Computed values

Within GGA-PBEsol, AlSc2LuO6 (R3) is found to have a cell volume (hexagonal axes, 30 atoms) of 335.8 Å³.
rocksalt germanium monoselenide was studied in GGA-PBE, where its cell volume (8 atoms) equals 181.3 Å³.
Within r²SCAN+U, FeBaO2 (Fmm2) is found to have a cell volume (64 atoms) of 1072 Å³ and a volume per atom of 16.75 Å³.
Within GGA-PBE, In3AlGa4O12 (R3) is found to have a cell volume (hexagonal axes) of 659.5 Å³ and a number of formula units Z of 3.
NiS (P42/mmc) was studied in GGA-PBE, where its cell volume (4 atoms) equals 64.02 Å³ and its volume per atom equals 16.01 Å³.
Within r²SCAN, ThAuSn (P63/mmc) is found to have a cell volume (Z = 2) of 152.0 Å³.
Within GGA-PBEsol, ordered BaHf0.5Zr0.5O3 (P4/mmm) is found to have a cell volume of 145.3 Å³, a number of atoms in the cell of 10 and a volume per atom of 14.53 Å³.
InPS4 (I-4) was studied in PET-MAD-S 1.6 (machine-learned potential), where its cell volume (12 atoms) equals 302.2 Å³.
Ta3ZrMg5 (Imm2) was studied in SG4, where its cell volume equals 363.6 Å³ and its number of formula units Z equals 2.
Within CHGNet 0.3.0 (machine-learned potential), NiSrSi (P4/nmm) (remark: doubtful: it relaxed to a cell whose proportions differ from the given one's by over 8%) is found to have a cell volume of 139.6 Å³ and a number of atoms in the cell of 6.
GaAl2P2As (Imm2) was studied in GGA-PBEsol, where its cell volume (12 atoms) equals 253.8 Å³ and its volume per atom equals 21.15 Å³.
InZr2S4 (P2/m) was studied in MACE-MPA-0 (machine-learned potential), where its cell volume equals 183.6 Å³ and its number of formula units Z equals 1.
Within SevenNet-0 (machine-learned potential), Ga4Al2NSb5 (P3m1) is found to have a cell volume (12 atoms) of 326.6 Å³.
Ge3SiO8 (C2/m) was studied in GGA-PBEsol, where its cell volume equals 218.0 Å³ and its number of formula units Z equals 2.
Within r²SCAN, CuBe15O16 (Cm) is found to have a cell volume of 455.0 Å³ and a number of atoms in the cell of 64.
Within GGA-PBE, AlRuO3 (Pm-3m) (remark: not the ground state) is found to have a cell volume of 50.82 Å³ and a number of formula units Z of 1.
Ni5As3 (C2/c) was studied in r²SCAN, where its cell volume (32 atoms) equals 422.7 Å³ and its volume per atom equals 13.21 Å³.
Al2GaPAs2 (Imm2) was studied in GGA-PBE, where its cell volume equals 271.8 Å³ and its number of atoms in the cell equals 12.
Within r²SCAN, Fe2GeO5 (Cmcm) is found to have a cell volume of 355.9 Å³, a number of atoms in the cell of 32 and a volume per atom of 11.12 Å³.
Within SevenNet-l3i5+D3(BJ) (machine-learned potential), Rb3KS2 (P-4m2) is found to have a cell volume of 222.9 Å³ and a number of formula units Z of 1.
MoCr2O9 (P-3m1) was studied in PET-OMat-S (machine-learned potential), where its cell volume equals 156.9 Å³ and its number of formula units Z equals 1.
Within r²SCAN, MgNb (R-3m) is found to have a cell volume (hexagonal axes) of 115.0 Å³ and a number of formula units Z of 3.
Tc2CaSr3N6 (P-3m1) was studied in r²SCAN, where its cell volume equals 223.7 Å³ and its number of formula units Z equals 1.
VZnPO6 (Cm) was studied in HSE, where its cell volume equals 216.2 Å³ and its number of formula units Z equals 2.
lithium hydroxide (P4/nmm) was studied in HSE06+D3, where its cell volume equals 49.02 Å³ and its number of atoms in the cell equals 6.
Within GGA-PBEsol, ordered SrPd2In0.5Ga0.5 (C2/c) is found to have a cell volume of 711.2 Å³, a number of atoms in the cell of 32 and a volume per atom of 22.22 Å³.
Within rVV10, Co6Ti4ScMg (I4/mmm) is found to have a cell volume (24 atoms) of 332.1 Å³.
Within PBEsol+D3(BJ), In5AlAs6 (P3m1) is found to have a cell volume (Z = 1) of 323.3 Å³ and a volume per atom of 26.95 Å³.
Ca2CoFeO6 (R-3) was studied in r²SCAN+U, where its cell volume (hexagonal axes, Z = 3) equals 317.1 Å³.
MnPb2Se2Te (P3m1) was studied in PET-OMat-S (machine-learned potential), where its cell volume (Z = 1) equals 169.0 Å³.
CuKF2 (I-42d) was studied in MS1, where its cell volume equals 257.0 Å³, its number of atoms in the cell equals 16 and its volume per atom equals 16.06 Å³.
SbInF6 (R-3) was studied in PET-MAD-S 1.6 (machine-learned potential), where its cell volume (hexagonal axes, 24 atoms) equals 382.1 Å³.